Calculated properties

With r²SCAN, we obtain for BaBrF₅Sn₂ [P4/nmm, no. 129] a Br quadrupolar coupling magnitude of 9.66 MHz and a highest nuclear quadrupole resonance frequency of bromine of 4.83 MHz.
With r2SCAN and r2SCAN+rVV10, we obtain for BaAg2GeSeS3 [P1] an index of refraction (polarization at polar angle 86° from z, azimuth −135° from x) of 2.388, an index of refraction (polarization at polar angle 53° from z, azimuth 132° from x) of 2.533 and an index of refraction (polarization at polar angle 37° from z, azimuth −40° from x) of 2.600.
With HISS, we obtain for PbGe2Si5 [Cm] an atomic volume of 22.4 Å³ per atom.
Calculations on Ag3BiO4 [P-43n] with r²SCAN yield an Ag 4d contribution to N(EF) in states per eV per Ag atom of 0.51, a Bi 6s contribution to N(EF) in states per eV per Bi atom of 0.016, a Bi 6p contribution to N(EF) in states per eV per Bi atom of 0.060 and an O 2p contribution to N(EF) in states per eV per O atom of 0.50.
With r²SCAN, we obtain for Co₂Ge₇Sc₃ [Cmmm, no. 65] (remark: metallic, and in good metals electrons carry most of the heat) a K/μ of 2.90, a longitudinal wave speed cL of 5.03 km s⁻¹, a shear sound velocity of 2.44 km s⁻¹, an average elastic wave velocity vm of 2.75 km s⁻¹, a Debye temperature TD of 320 K and a glass limit of κ_lat of 0.84 W m-1 K-1.
Calculations on InNb₆Sn [Pm3̄, no. 200] with r²SCAN (remark: the magnetic order is undecided) yield a net spin moment of 0.14 μB per atom.
Calculations on CdI3 [C2] (+1.6% biaxial strain in the (100) plane) with GGA-PBEsol yield an atomic volume of 44.2 Å³ per atom.
With r²SCAN, we obtain for Ag₄AuBa₂Ga₃ [P4̄m2, no. 115] a 450 nm reflectance of 62 %, a 550 nm reflectance of 65 %, a 633 nm reflectance of 65 % and a 650 nm reflectance of 65 %.
With r2SCAN+rVV10 shifted to the HSE06 gap, we obtain for NTe₃Y₃ [P2₁/c, no. 14] a calculated E_onset − Eg of 0.37 eV, an E_onset (direct absorption, α = 10/μm) of 2.50 eV, an α_direct at λ = 589 nm of 0.31 per μm and an ideal PCE at 0.5 μm absorber thickness (direct transitions only) of 16.7 %.
With r²SCAN, we obtain for C₄TiV₅ [C2/m, no. 12] a formation energy from the elements of -0.60 eV/atom.
Calculations on crystalline HfWC₂ on amorphous HfSiO₄, with 7 O/nm² at the interface with r²SCAN (remark: a learned potential made the glass) yield a workfunction of the detached gate metal of 5.026 eV.
With r2SCAN+U, we obtain for Br₃F₅Pu₃ [P6̄2m, no. 189] an unsigned on-site spin magnetic moment (Pu, w/ SOC) of 4.56 Bohr magnetons and a spin contribution to the total magnetic moment with SOC of 15.56 μB per formula unit.